Simulation summary

r²SCAN run on Zn2CdMgS4 [#121], +0.75% strain applied along the [110] axis finished: static dielectric constant = 8.2
r²SCAN run on Zn4KSb3O12 [#146] finished: static dielectric constant = 9.7
r²SCAN run on Cu2CdGeSe3S [Cm] finished: static dielectric constant = 13.6
r²SCAN run on ScLu3O6 [#148] finished: static dielectric constant = 12.6
r²SCAN run on MgSr2S3 [#62] finished: static dielectric constant = 11.2
r2SCAN and HSE06 run on RuCaO4 [#60] finished: static dielectric constant = 30.9
r2SCAN+U and HSE06 run on SnCrO4 [#14] finished: static dielectric constant = 28.2
r²SCAN run on MgSrSF2 [#99] finished: static dielectric constant = 7.5
r²SCAN run on Bi2SO6 [#68] finished: static dielectric constant = 65.8
r²SCAN run on Zn3BeSeTe3 [#25] finished: static dielectric constant = 10.2
r2SCAN+rVV10 and HSE06 run on CuC4N2H4Cl2 [C2/m] finished: static dielectric constant = 5.4
r²SCAN run on rhombohedral trilithium diindium tris(phosphate) finished: static dielectric constant = 6.8
r2SCAN and r2SCAN+rVV10 run on As2Te2S [#2] finished: static dielectric constant = 13.7
r²SCAN run on ScCdAsSe [#160], using the CdYAsSe cell parameters finished: static dielectric constant = 12.7
r2SCAN+U and HSE06 run on CrInF6 [#148] finished: static dielectric constant = 5.4
r2SCAN and r2SCAN+rVV10 run on KN3H8 [#20] finished: static dielectric constant = 6.0
PBEsol run on wurtzite magnesium telluride, -1% strain applied along the [11-20] axis finished: static dielectric constant = 8.0 [experiment: unstrained MgTe (β, wurtzite, P63mc): static permittivity = 6.1]
r2SCAN+U run on AgCoPdO4 [Imma] finished: static dielectric constant = 14.9
r2SCAN and HSE06 run on Cu2BaF6 [#11] finished: static dielectric constant = 7.3
r2SCAN and HSE06 run on Dy2CuGe4O12 [P-1] finished: static dielectric constant = 8.2
r2SCAN and HSE06 run on CrAl3S6 [#146] finished: static dielectric constant = 13.3
PBEsol run on HfSnSi2O8 [#65] finished: static dielectric constant = 16.6
r2SCAN+U and HSE06 run on V2OF5 [#1] finished: static dielectric constant = 7.3
r2SCAN and r2SCAN+rVV10 run on Sc2GeTe4 [C2/m] finished: static dielectric constant = 47.9